Within r2SCAN meta-GGA, AlLiSc2 [#225] is found to have a unit-cell volume of 320.5 Å³ and a number of formula units Z of 4.

NdPdBi [F-43m] was studied in r2SCAN+rVV10, where its unit-cell volume equals 312.4 Å³ and its number of atoms in the cell equals 12.

GeScTa6 [#47] was studied in r2SCAN meta-GGA, where its unit-cell volume (8 atoms) equals 144.2 Å³.

Cl6Mg2Pb [#162] was studied in r2SCAN meta-GGA, where its unit-cell volume (9 atoms) equals 227.2 Å³.

Within r2SCAN meta-GGA, Sc2VON2 [P3m1] is found to have a unit-cell volume of 64.02 Å³ and a number of formula units Z of 1.

FeGeNi2 [#225] was studied in HSEsol, where its unit-cell volume (16 atoms) equals 182.5 Å³.

LiOsPbV [#216] was studied in DFT (PBEsol), where its unit-cell volume (Z = 4) equals 244.4 Å³.

Within MACE-MPA-0 (machine-learned potential), lanthanum aluminate (LaAlO3) [#140] is found to have a unit-cell volume (Z = 4) of 223.2 Å³ and a volume per atom of 11.16 Å³.

Mn3Te8V [#166] was studied in rVV10, where its unit-cell volume (hexagonal axes, Z = 3) equals 985.0 Å³.

MgBr2 [C2/m] was studied in PBE+D3(BJ), where its unit-cell volume (Z = 2) equals 157.8 Å³ and its volume per atom equals 26.30 Å³.

K6Si2O7 [P21/c] was studied in DFT (PBE), where its unit-cell volume (Z = 2) equals 532.6 Å³.

Al2EuPt [#166] was studied in HSE06 hybrid DFT, where its unit-cell volume (hexagonal axes, Z = 3) equals 268.0 Å³.